Calculated properties

Formula, Space group, Theory, net spin moment [μB per atom]
KNa₂BP₂, Pnnm, r2SCAN+rVV10, 0.0